HSE06 + spin-orbit coupling gives ST12 germanium an a-axis electrical conductivity per relaxation time σ/τ of the undoped material at 600 K of 0.0017 ×10¹⁸ per Ω m s, an a-axis electrical conductivity per relaxation time σ/τ of the undoped material at 900 K of 0.063 ×10¹⁸ per Ω m s, an undoped electrical conductivity over relaxation time along the c axis at 600 K of 0.0011 ×10¹⁸ per Ω m s and an undoped electrical conductivity over relaxation time along the c axis at 900 K of 0.045 ×10¹⁸ per Ω m s.
r²SCAN + spin-orbit coupling gives HgZnO2 [R-3m] (remark: The undoped crystal's own electrons and holes change the coefficient by 10 μV/K or more up to 10¹⁸ per cm³ at 900 K, and the second set's often at heavier doping and lower temperature too. Those values hang on the gap, and on giving electrons and holes the same relaxation time. r2SCAN usually makes a gap too narrow. HSE06 gives these bands a gap of 2.28 eV) an a-axis electrical conductivity per relaxation time σ/τ of the undoped material at 600 K of 0.00019 ×10¹⁸ per Ω m s, an a-axis electrical conductivity per relaxation time σ/τ of the undoped material at 900 K of 0.013 ×10¹⁸ per Ω m s, an undoped electrical conductivity over relaxation time along the c axis at 600 K of 0.00041 ×10¹⁸ per Ω m s and an undoped electrical conductivity over relaxation time along the c axis at 900 K of 0.027 ×10¹⁸ per Ω m s.
HSE06 + spin-orbit coupling gives rhombohedral platinum(IV) selenide [R3̄m] an a-axis electrical conductivity per relaxation time σ/τ of the undoped material at room temperature of 0.00056 ×10¹⁸ per Ω m s, an a-axis electrical conductivity per relaxation time σ/τ of the undoped material at 600 K of 0.14 ×10¹⁸ per Ω m s, an a-axis electrical conductivity per relaxation time σ/τ of the undoped material at 900 K of 1.1 ×10¹⁸ per Ω m s, an undoped electrical conductivity over relaxation time along the c axis at room temperature of 0.00095 ×10¹⁸ per Ω m s, an undoped electrical conductivity over relaxation time along the c axis at 600 K of 0.20 ×10¹⁸ per Ω m s and an undoped electrical conductivity over relaxation time along the c axis at 900 K of 1.4 ×10¹⁸ per Ω m s.
r²SCAN + spin-orbit coupling predicts that monoclinic OsSbSe [P2₁/c] (remark: The undoped crystal's own electrons and holes change the coefficient by 10 μV/K or more up to 10¹⁸ per cm³ at 900 K, and the second set's often at heavier doping and lower temperature too. Those values hang on the gap, and on giving electrons and holes the same relaxation time. r2SCAN usually makes a gap too narrow. HSE06 gives these bands a gap of 1.63 eV) has a 600 K conductivity-to-relaxation-time ratio (undoped) of 0.00023 ×10¹⁸ per Ω m s and a 900 K conductivity-to-relaxation-time ratio (undoped) of 0.016 ×10¹⁸ per Ω m s.
r²SCAN + spin-orbit coupling gives cubic Zn₄TeSe₃ [P4̄3m] a 900 K conductivity-to-relaxation-time ratio (undoped) of 0.00060 ×10¹⁸ per Ω m s.
r²SCAN + spin-orbit coupling gives BaZnSn [P63/mmc] (remark: The undoped crystal's own electrons and holes change the coefficient by 10 μV/K or more up to 10²⁰ per cm³ at 300 K, up to 10²⁰ at 600 K and up to 10²¹ at 900 K, and the second set's often at heavier doping and lower temperature too. Those values, of which some even have their sign reversed, hang on the overlap, and on giving electrons and holes the same relaxation time. r2SCAN can close a real gap) a 300 K conductivity-to-relaxation-time ratio (undoped) of 46 ×10¹⁸ per Ω m s, a 600 K conductivity-to-relaxation-time ratio (undoped) of 48 ×10¹⁸ per Ω m s and a 900 K conductivity-to-relaxation-time ratio (undoped) of 51 ×10¹⁸ per Ω m s.
r²SCAN + spin-orbit coupling predicts that CdIn2SnAs4 [I-42m] (remark: The undoped crystal's own electrons and holes change the coefficient by 10 μV/K or more up to 10¹⁹ per cm³ at 300 K, up to 10¹⁹ at 600 K and up to 10²⁰ at 900 K, and the second set's often at heavier doping and lower temperature too. Those values, of which some even have their sign reversed, hang on the gap, and on giving electrons and holes the same relaxation time. r2SCAN usually makes a gap too narrow. HSE06 gives these bands a gap of 0.30 eV) has an a-axis electrical conductivity per relaxation time σ/τ of the undoped material at room temperature of 0.30 ×10¹⁸ per Ω m s, an a-axis electrical conductivity per relaxation time σ/τ of the undoped material at 600 K of 0.87 ×10¹⁸ per Ω m s, an a-axis electrical conductivity per relaxation time σ/τ of the undoped material at 900 K of 1.7 ×10¹⁸ per Ω m s, an undoped electrical conductivity over relaxation time along the c axis at room temperature of 0.37 ×10¹⁸ per Ω m s, an undoped electrical conductivity over relaxation time along the c axis at 600 K of 1.0 ×10¹⁸ per Ω m s and an undoped electrical conductivity over relaxation time along the c axis at 900 K of 1.9 ×10¹⁸ per Ω m s.
r²SCAN + spin-orbit coupling predicts that HoNiBi [F-43m] (remark: The undoped crystal's own electrons and holes change the coefficient by 10 μV/K or more up to 10¹⁸ per cm³ at 300 K, up to 10¹⁹ at 600 K and up to 10²⁰ at 900 K, and the second set's often at heavier doping and lower temperature too. Those values, of which some even have their sign reversed, hang on the gap, and on giving electrons and holes the same relaxation time. In the DFT code and without spin-orbit coupling, HSE06 gives these bands a gap of 0.30 eV) has a 300 K conductivity-to-relaxation-time ratio (undoped) of 0.042 ×10¹⁸ per Ω m s, a 600 K conductivity-to-relaxation-time ratio (undoped) of 1.1 ×10¹⁸ per Ω m s and a 900 K conductivity-to-relaxation-time ratio (undoped) of 4.0 ×10¹⁸ per Ω m s.